Within r²SCAN, Sr₂MgSn₈ in No. 123 is found to have a density of states at the Fermi level of 0.55 per eV per atom.